Simulation summary

At the r²SCAN level, SnZnGe2O6 [No. 15] shows a √⟨u²⟩ per Cartesian component for Zn at 0 K of 0.048 Å, a √⟨u²⟩ per Cartesian component for Sn at 0 K of 0.040 Å, a √⟨u²⟩ per Cartesian component for Ge at 0 K of 0.037 Å and a √⟨u²⟩ per Cartesian component for O at 0 K of 0.065 Å. At the HSE level, Ge3SiO4Se4 [No. 81] shows a theoretical E_gap of 2.9 eV. At the r2SCAN+rVV10 level, Cs2RhCl6 [Fm-3m] shows a net magnetic moment μ of 0.1 μB/atom. At the r2SCAN+rVV10 shifted to the HSE06 gap level, NpRb2Cs3S6 [No. 12] shows a theoretical absorption edge offset above E_g of 0.43 eV, an energy at which direct absorption first reaches 10 per micrometre of 2.35 eV, a linear absorption coefficient (direct transitions, 589 nm) of 0.15 per μm and an ideal PCE at 0.5 μm absorber thickness (direct transitions only) of 13.9 %. According to r²SCAN, MgNi2Cu [I4/mmm] has a DOS at E_F of 0.56 per eV per atom. At the r²SCAN level, Ir7NiSn2Ge2 [Cm] shows a mean atomic volume of 15 Å3/atom. According to r²SCAN, IrRuNbMg [No. 216] has a bulk modulus K of 221 GPa. According to r²SCAN, Zn3Au2Ca2 [No. 12] has a colour parameter L* of 86, an a* of 1, a b* value of 0.00 and a colour coordinate C* (CIELAB) of 1. At the r²SCAN level, the (10-1) MnMgB2O5 surface [No. 2] shows a surface energy σ of 0.7 J/m^2. At the r²SCAN level, NbSn2 [Fddd] shows a ρ(300 K) of 130 uOhm cm. According to r²SCAN, AlCuLa6 [No. 139] has an imaginary part of the interband dielectric function at 3 eV of 9.6 and an imaginary part of the interband dielectric function at 5 eV of 3.8. According to HSE06 with spin–orbit coupling, hole transport in NbCu3SeS3 [No. 160] has a maximum power factor divided by relaxation time at 300 K of 13 ×10¹⁰ W/(m K² s), a maximum power factor divided by relaxation time at 600 K of 36 ×10¹⁰ W/(m K² s) and a maximum power factor divided by relaxation time at 900 K of 54 ×10¹⁰ W/(m K² s). At the r2SCAN with spin–orbit coupling level, Hg2MgSe2S [No. 36] (remark: The undoped crystal's own electrons and holes change the coefficient by 10 μV/K or more up to 10¹⁸ per cm³ at 900 K, and the second set's often at heavier doping and lower temperature too. Those values hang on the gap, and on giving electrons and holes the same relaxation time. r2SCAN usually makes a gap too narrow. HSE06 gives these bands a gap of 1.21 eV) shows a n_i(600 K) of 1.1e+16 per cm³ and a n_i(900 K) of 2.7e+17 per cm³. At the GGA-PBEsol level, RhIrSrO6 [No. 162] (remark: doubtful) shows a formation energy of -1.3 eV per atom. At the r2SCAN+rVV10 level, the (112) surface of Cu2ZnGeTe4 [I-4] (ending in 4 Te over Cu2ZnGe) shows a work function of 5.7 eV. At the GGA-PBEsol level, neutral silicon on the gallium site (Si_Ga) (4-fold site) in Ga3Pt4La2Si [No. 115] (30-atom cell) shows a DOS within ~0.4 eV of E_F of 0.548 states/eV per atom.